First-principles data

Formula	Symmetry	Functional	Constant-volume heat capacity at 50 K [J/(mol K)]	Constant-volume heat capacity at 100 K [J/(mol K)]	Constant-volume heat capacity at 200 K [J/(mol K)]	Constant-volume heat capacity at 298 K [J/(mol K)]	Constant-volume heat capacity at 600 K [J/(mol K)]	Constant-volume heat capacity at 1000 K [J/(mol K)]	measured
monoclinic H2Na2Ni3O10P2	C2/m, no. 12	r2SCAN+U	49	133	243	312	403	437	-
α-vanadium pentoxide (V2O5)	Pmmn, no. 59	r2SCAN+rVV10	17.5	49.7	97.3	123.9	156.1	167.3	heat capacity 127.7 J/(mol K) (298 K)
monoclinic niobium pyrophosphate (NbP2O7)	P21, no. 4	r2SCAN	25	62	120	157	213	234	-
tetragonal In5LaRh	P4/mmm, no. 123	r2SCAN	85.4	140.7	164.5	170.1	173.6	174.3	-
monoclinic copper zinc silicon sulfide (Cu2ZnSiS4)	Pc, no. 7	r2SCAN	45.6	96.8	152.8	174.4	192.8	196.8	-
monoclinic Ag2CdS2Se2Si	C2, no. 5	r2SCAN	77.6	126.4	168.8	183.2	195.2	197.6	-
monoclinic La4N2STe2	C2/m, no. 12	r2SCAN+rVV10	79.2	140.4	187.2	204.3	218.7	222.3	-
SrAu2S2	I41/amd	r2SCAN+rVV10	58.0	84.5	108.5	116.5	122.5	124.0	-
tetragonal NiPRh	P4/nmm, no. 129	r2SCAN	12.6	35.4	58.5	66.3	72.6	74.1	-
half-Heusler NiSbTb	-	r2SCAN	25.5	54.0	68.7	72.0	74.1	74.7	-
C6H12MnN8O2	C2/c	r2SCAN+rVV10	78	154	246	319	470	571	-
monoclinic F2O4SeSr2	C2/c, no. 15	r2SCAN	40.5	95.4	153.0	179.1	208.8	218.7	-
orthorhombic LiP5	Pna21, no. 33	r2SCAN	23.4	58.2	105.0	125.4	142.8	147.0	-
ScMo2O7F	P2/c	r2SCAN	28	85	162	202	250	264	-
rhombohedral H6Na4Os	R-3c, no. 167	r2SCAN	42	86	130	162	218	248	-
tetragonal P2Ru2Y	I4/mmm, no. 139	r2SCAN	21.0	58.5	97.5	111.0	121.0	123.5	-
MgZn2O3	Cc	r2SCAN	18.0	46.2	90.6	115.8	139.8	145.8	-
infinite-layer FeO2Sr	-	r2SCAN+U	14.8	42.8	73.2	85.2	95.6	98.4	-
monoclinic CaF5Fe	P21/c, no. 14	r2SCAN+U	30.1	74.9	126.7	147.7	166.6	171.5	-
rhombohedral Ga4HgP4Se	R3m, no. 160	r2SCAN	64	128	198	223	242	247	-
triclinic F4GeZn	P-1, no. 2	r2SCAN+rVV10	33.0	71.4	113.4	130.2	144.0	147.6	-
orthorhombic KAl2(PO4)2F·4H2O	Pba2, no. 32	r2SCAN+rVV10	42	122	255	343	481	551	-
rhombohedral Br6Na2Te	R-3, no. 148	r2SCAN+rVV10	112.5	178.2	210.6	217.8	223.2	224.1	-
Co4SnSe8	F-43m	r2SCAN	77	188	277	302	318	322	-
cubic B6Ga3Ni20	Fm-3m, no. 225	r2SCAN	93	302	525	615	693	710	-
double perovskite Ba2ErO6Sb	-	r2SCAN	49	109	173	204	235	244	-
orthorhombic Ni4O5Zn	Immm, no. 71	r2SCAN+U	18	77	165	203	236	245	-
orthorhombic AsSc3Se2	Immm, no. 71	r2SCAN	36.6	93.0	130.8	141.0	147.6	148.8	-
rhombohedral B2MgMn2O6	R-3, no. 148	r2SCAN+U	21	70	140	180	236	258	-
Gd5O4(SeO3)2Br3	C2/m	r2SCAN	124	236	356	414	472	488	-
tetragonal Ca4GeS5	I4, no. 79	r2SCAN	54	142	212	231	245	248	-
orthorhombic As2Cs2Pd	Cmcm, no. 63	r2SCAN+rVV10	72.0	101.0	117.0	121.0	124.0	124.5	-